First-principles data

r2SCAN+U+rVV10 gives Rb2MnSnBr6 in Fm-3m, no. 225 an energy above the convex hull of 49 meV/atom, a theoretical density of 4.02 g/cm3 and a formation energy per atom including spin-orbit coupling of -1.405 eV/atom.
r2SCAN with HSE06 band edges gives a magnesium atom occupying a zirconium lattice site in HfZrO4 (HZO) in P21, no. 4 (in the growth that favours it most) (remark: further charges may be stable) a formation energy in the 0 charge state with the Fermi level at the valence band maximum of 3.02 eV, a formation energy in the -1 charge state with the Fermi level at the valence band maximum of 4.39 eV and a formation energy in the -2 charge state with the Fermi level at the valence band maximum of 5.51 eV.
hybrid DFT (HSE06) gives Co2Fe3Sn(PO4)6 in P1, no. 1 a largest unsigned sphere-projected magnetic moment among iron sites of 4.04 μ_B and a largest unsigned sphere-projected magnetic moment among cobalt sites of 3.15 μ_B.
DFT (r2SCAN) gives HfTi2Ni3PdAs4 in Pm, no. 6 an elastic constant C11 of 207 GPa, an elastic constant C12 of 107 GPa, an elastic constant C13 of 97.4 GPa, an elastic constant C22 of 226 GPa, an elastic constant C23 of 116 GPa and an elastic constant C33 of 271 GPa.
r2SCAN+rVV10 with HSE06 band edges gives the Au (111) (Fm-3m)/Mg4Nb2O9 (0001) (P-3c1) interface (remark: this method failed a lab check: a barrier's change between two metals on one substrate) a φ_Bn of 2.83 eV and a φ_Bp of 2.42 eV.
r2SCAN shifted to the HSE06 gap gives BaSrCu2Se2F2 in P4mm a n_∞ of 2.32, a high-frequency dielectric constant ε_∞ of 5.36, a real part of the complex refractive index at 589 nm of 2.47, a long-wavelength birefringence of 0.143, a Δn at 589 nm of 0.218 and a threshold energy for direct absorption of 1 per micrometer of 2.58 eV.
r2SCAN+rVV10 gives Ba2GeTe2Se2 in P21/m (at 300 K) a median phonon mean free path for heat conduction of 17 nm, a v_median of heat-carrying phonons of 1.5 km/s and a thermal-conductivity-weighted median phonon lifetime of 9.7 ps.
r2SCAN+rVV10 predicts that MgIn2HfSe4 in P2/m, no. 10 has a theoretical density of 6.23 g/cm3, an energy above the lowest-energy combination of other phases of 85 meV/atom and a cohesive energy E_c of 4.10 eV/atom.
DFT (r2SCAN) predicts that Ag2Ga3Al6 in R-3m, no. 166 has a theoretical density of 5.38 g/cm3.
r2SCAN with HSE06 band edges predicts that a hydrogen interstitial in ZnTaO3F in P-1, no. 2 (in the growth that favours it most) has a formation energy for E_F in the middle of the band gap of 0.47 eV.
DFT (r2SCAN) predicts that Hf5Sb9 in P4/n, no. 85 has an elastic constant C16 of -15.2 GPa.
DFT (r2SCAN) gives Ti9ZnAl2 in P4/mmm, no. 123 a Fermi-level DOS projected onto Ti 3d orbitals (per eV per Ti atom) of 1.03, a Fermi-level DOS projected onto Zn 3d orbitals (per eV per Zn atom) of 0.015 and a Fermi-level DOS projected onto Al 3p orbitals (per eV per Al atom) of 0.15.